Calculations on RhRu5 (C2/m) with r²SCAN yield a cell volume (Z = 4) of 324.5 Å³ and a volume per atom of 13.52 Å³.
Calculations on Ca4F6O (P42/nmc) with r²SCAN yield a unit cell volume of 316.6 Å³ and a number of atoms in the cell of 22.
With r²SCAN, we obtain for Hf4VMoN4 (Cm) a cell volume V (Z = 2) of 254.1 Å³.
With r²SCAN, we obtain for BiHoTe3 (R3c) a volume of the conventional unit cell (hexagonal axes, Z = 6) of 1100 Å³.
With PET-OMAD-S (machine-learned potential), we obtain for CdHgS2 (P4/mmm) a unit cell volume of 79.84 Å³, a number of formula units Z of 1 and a volume per atom of 19.96 Å³.
With GGA-PBE, we obtain for GaN (P63/mmc) a volume of the unit cell of 39.87 Å³ and a number of formula units Z of 2.
With r²SCAN, we obtain for C3La2N6 (C2/m) a volume of the conventional unit cell of 330.2 Å³ and a number of atoms in the cell of 22.
With r²SCAN, we obtain for AgBiCl6Rb2 (I4/m) a volume of the conventional unit cell of 603.5 Å³ and a number of formula units Z of 2.
With r2SCAN+rVV10, we obtain for ClCrS (Pmmn) a unit cell volume (6 atoms) of 119.4 Å³.
With r²SCAN, we obtain for As4Li7V (C2/c) a cell volume (48 atoms) of 853.2 Å³ and a volume per atom of 17.78 Å³.
Calculations on AlIrMgTi (F-43m) with vdW-DF-cx yield a volume of the conventional unit cell (16 atoms) of 240.6 Å³ and a volume per atom of 15.04 Å³.
Calculations on MgO6Zn5 (P31m) with SevenNet-0 (machine-learned potential) yield a unit cell volume (12 atoms) of 148.6 Å³ and a volume per atom of 12.38 Å³.
With r2SCAN+rVV10, we obtain for spinel Y2CdSe4 (Fd-3m) a unit cell volume (Z = 8) of 1594 Å³.
With PET-OMat-S (machine-learned potential), we obtain for Al3InN4 (P3m1) a conventional cell volume (8 atoms) of 95.18 Å³.
With r²SCAN, we obtain for FePd3V2 (Cmmm) a unit-cell volume (Z = 2) of 170.3 Å³.
With r²SCAN, we obtain for AgAl6PtRu (P4mm) a unit cell volume of 159.2 Å³, a number of atoms in the cell of 9 and a volume per atom of 17.69 Å³.
With r²SCAN, we obtain for CaRh2Zr (P4/mmm) a cell volume V (Z = 1) of 75.44 Å³ and a volume per atom of 18.86 Å³.
Calculations on Ba2N (R-3m) with MACE-MPA-0 (machine-learned potential) yield a volume of the unit cell (hexagonal axes) of 322.9 Å³ and a number of formula units Z of 3.
Calculations on Hf2ZrTaSe8 (P2/m) with r2SCAN+D3(BJ) yield a volume of the unit cell of 291.5 Å³ and a number of atoms in the cell of 12.
Calculations on Ag5Pt3Ta (Imm2) with TM yield a unit cell volume of 291.4 Å³ and a number of atoms in the cell of 18.
Calculations on Si-III with spline MEAM (force field) yield a volume of the unit cell (16 atoms) of 275.3 Å³.
Calculations on Cd3Se7Zn4 (R3) with GAM yield a unit cell volume (hexagonal axes) of 1156 Å³ and a number of atoms in the cell of 42.
With r²SCAN, we obtain for CuNCO (Cm) a volume of the conventional unit cell of 424.5 Å³ and a number of formula units Z of 8.
Calculations on In2Zn4Zr3 (C2/m) with r2SCAN+D3(BJ)-ATM yield a unit cell volume (Z = 2) of 332.1 Å³ and a volume per atom of 18.45 Å³.
With GGA-PBE, we obtain for B2 IK a unit cell volume of 81.84 Å³ and a number of atoms in the cell of 2.
With r²SCAN, we obtain for CoSbSc4 (C2/c) a volume of the unit cell (24 atoms) of 522.7 Å³ and a volume per atom of 21.78 Å³.
Calculations on BaPdGe3 (Fmm2) with PET-OMat-S (machine-learned potential) yield a conventional cell volume of 448.3 Å³ and a number of formula units Z of 4.
Calculations on ClHIK (Pm) with r²SCAN yield a unit cell volume of 148.4 Å³ and a number of atoms in the cell of 4.
Calculations on DyNiO3 (P21/c) with r2SCAN+U yield a unit cell volume of 211.0 Å³, a number of atoms in the cell of 20 and a volume per atom of 10.55 Å³.
Calculations on C3Nb3Ta (Cmcm) with r²SCAN yield a conventional cell volume (28 atoms) of 350.2 Å³.
Calculations on Cu2NbNi2Rh (Imm2) with GGA-PBEsol yield a conventional cell volume (12 atoms) of 145.9 Å³.
Calculations on LaAg (Pm-3m) with PET-MAD-S 1.6 (machine-learned potential) yield a volume of the unit cell of 54.69 Å³ and a number of formula units Z of 1.